Computed values

C2NbSi2Ti3 (Pmm2, no. 25) was studied in DFT-PBEsol, where its unit-cell volume (8 atoms) equals 107.9 Å³ and its volume per atom equals 13.49 Å³.
Within DFT-PBE, Al6Pt7Tm4 (Im-3m, no. 229) is found to have a unit-cell volume of 604.5 Å³, a number of atoms in the cell of 34 and a volume per atom of 17.78 Å³.
CsCl-type CsI (Pm-3m) was studied in DFT-PBE, where its unit-cell volume (Z = 1) equals 101.6 Å³.
boron(III) chloride (P63/m, no. 176) was studied in DFT-r2SCAN, where its unit-cell volume equals 194.2 Å³ and its number of atoms in the cell equals 8.
Within SevenNet-l3i5 (machine-learned potential), ZrGeSb (P4/nmm) is found to have a unit-cell volume of 128.8 Å³, a number of formula units Z of 2 and a volume per atom of 21.47 Å³.
tetragonal pentamolybdenum trisilicide (I4/mcm, no. 140) was studied in DFT-PBE, where its unit-cell volume equals 460.5 Å³, its number of atoms in the cell equals 32 and its volume per atom equals 14.39 Å³.
Within PET-OMAD-S (machine-learned potential), BNT (R3, no. 146) is found to have a unit-cell volume (hexagonal axes) of 349.1 Å³ and a number of atoms in the cell of 30.
Na2SnZrSe4 (P2/m) was studied in AM05, where its unit-cell volume equals 196.7 Å³ and its number of atoms in the cell equals 8.
Within DFT-PBE, Al2LuO6Y (P4/mmm, no. 123) is found to have a unit-cell volume of 102.2 Å³, a number of atoms in the cell of 10 and a volume per atom of 10.22 Å³.
Within r2SCAN+rVV10, Fe6GeLa3Si2 (C2/m, no. 12) is found to have a unit-cell volume (Z = 2) of 452.1 Å³ and a volume per atom of 18.84 Å³.
VPt3 (Pm-3m) was studied in DFT-PBE, where its unit-cell volume equals 60.28 Å³ and its number of formula units Z equals 1.
C6H4N4S3 (P21/c, no. 14) was studied in r2SCAN+rVV10, where its unit-cell volume equals 886.7 Å³ and its number of atoms in the cell equals 68.
Within DFT-PBEsol, Co3Fe (Cmmm, no. 65) is found to have a unit-cell volume of 85.71 Å³ and a number of atoms in the cell of 8.
AgRu2Ti (P4/mmm, no. 123) was studied in DFT-PBEsol, where its unit-cell volume equals 58.94 Å³, its number of atoms in the cell equals 4 and its volume per atom equals 14.73 Å³.
Ce4AuN4Br3 (Amm2) was studied in DFT-r2SCAN, where its unit-cell volume equals 485.0 Å³ and its number of formula units Z equals 2.
Within DFT-r2SCAN, GdGeHf (P4/nmm, no. 129) is found to have a unit-cell volume (6 atoms) of 139.2 Å³.
Within DFT-r2SCAN, LaP2Pt2Sr (P-3m1, no. 164) is found to have a unit-cell volume (Z = 1) of 129.7 Å³.
wolframite-type gallium orthotantalate (P2/c, no. 13) was studied in DFT-PBEsol, where its unit-cell volume (12 atoms) equals 127.3 Å³.
Within PET-OMAD-S (machine-learned potential), ilmenite-type magnesium metastannate is found to have a unit-cell volume (hexagonal axes, 30 atoms) of 340.3 Å³ and a volume per atom of 11.34 Å³.
N4Ta2Zn (Fd-3m, no. 227) was studied in DFT-r2SCAN, where its unit-cell volume (Z = 8) equals 664.7 Å³.
Within WC, CdGa4MgO8 (F-43m, no. 216) is found to have a unit-cell volume of 617.9 Å³ and a number of atoms in the cell of 56.
Au2CoO2S2Sr2 (I4/mmm, no. 139) was studied in optB88-vdW, where its unit-cell volume (18 atoms) equals 305.0 Å³.
Cd5SSe4 (I-4, no. 82) was studied in PET-OMat-S (machine-learned potential), where its unit-cell volume equals 582.1 Å³, its number of formula units Z equals 2 and its volume per atom equals 29.10 Å³.
Within r2SCAN+U, manganous oxide (I-4m2, no. 119) is found to have a unit-cell volume of 52.80 Å³ and a number of atoms in the cell of 4.